{"formula": "Cu2SnSSe2", "sg": "Cmc2_1", "xc": "TM", "remark": "doubtful: it includes the strain energy of another functional's geometry", "E_f [eV per atom]": -0.22}
{"formula": "orthorhombic perovskite yttrium scandate", "case": "fluorine replacing oxygen, 4c lattice site at (0.44, 0.25, 0.63) in reduced coordinates", "xc": "r2SCAN with HSE06 band edges", "remark": "further charges may be stable", "zero-phonon transition energy for hole capture by the q = 0 defect [eV]": 5.60, "Franck-Condon shift dFC for capture of a hole by a center of charge 0 [eV]": 0.95, "avg. phonon energy (h⁺ capture at q = 0) [meV]": 70, "lower bound to the Huang-Rhys S factor for hole capture at a centre in charge state 0": 13.5, "classical energy barrier for hole capture by multiphonon emission at charge 0 [eV]": 5.72, "photoluminescence peak energy for radiative recombination of a valence-band hole with the defect in charge state 0 [eV]": 4.66}
{"formula": "Y3CuGeS7", "sg": "P63", "case": "S vacancy, site 6c at 0.1 0.58 0.26", "xc": "r2SCAN with HSE06 band edges", "remark": "further charges may be stable", "(2+/0) defect level above the top of the valence band [eV]": 0.78, "(2+/0) defect level below the bottom of the conduction band [eV]": 2.08}
{"formula": "Nb3Co2Al3", "sg": "P-62m", "xc": "optB88-vdW", "V/N [A^3/atom]": 15.4}
{"formula": "Pa3Au4Zn2", "sg": "C2/m", "xc": "r2SCAN+rVV10", "bulk modulus [GPa]": 127}
{"formula": "Tm3Ni6Ga2", "sg": "Im-3m", "xc": "r²SCAN", "Bader volume averaged over Tm sites [Å³]": 16.9, "Bader volume averaged over Ni sites [Å³]": 13.8, "Bader volume averaged over Ga sites [Å³]": 16.6}
{"formula": "PtAg3Zn4", "sg": "P4/mmm", "case": "(110) surface, 8.2 Å film", "xc": "HSE06", "remark": "doubtful: it includes the strain energy of another functional's geometry", "surface energy σ [J m-2]": 1.05}
{"formula": "FeCoB", "sg": "Ima2", "xc": "PBEsol", "E_f [eV per atom]": -0.35}
{"formula": "Ba6Sr3Pb3Cu6Sn6Sb2S32", "sg": "R3", "xc": "HSE06", "E_f [eV per atom]": -1.04}
{"formula": "VNiAs2", "sg": "Pnma", "xc": "r²SCAN", "wavelength of the dip in reflectivity [nm]": 450, "minimum reflectance of the dip [%]": 47}
{"formula": "InAl2BiSb2", "sg": "I-4m2", "xc": "r2SCAN+rVV10", "G [GPa]": 27, "Young's modulus [GPa]": 68}
{"formula": "MgMnIn4Se8", "sg": "R3m", "case": "at a temperature of 300 K", "xc": "r2SCAN+rVV10", "cubic force at classical thermal amplitudes (% of harmonic)": 21, "100 × τ_4ph⁻¹/τ_total⁻¹ for heat-carrying modes": 9, "percentage contribution of tunneling to thermal conductivity": 8}
{"formula": "15R-silicon carbide", "case": "lithium replacing silicon (site 3 of 5), site fraction 1/35", "xc": "r2SCAN+D4", "substitution energy E_sub [eV]": 5.62}
{"formula": "Ta3V2BeSi3", "sg": "P6_3/mcm", "case": "dilute-limit Cu incorporation", "xc": "r²SCAN", "volume change per Cu solute atom [Å³]": -3.6}
{"formula": "Sc6CP2S3", "sg": "C2/m", "xc": "r²SCAN", "elastic tensor component C44 [GPa]": 101, "elastic tensor component C55 [GPa]": 70.4, "elastic tensor component C66 [GPa]": 67.9, "elastic tensor component C15 [GPa]": 8.7, "elastic tensor component C25 [GPa]": -6.8, "elastic tensor component C35 [GPa]": -4.0}
{"formula": "La2Pt4GaP3", "sg": "P-4m2", "xc": "HSE06", "calculated band gap [eV]": 0.00}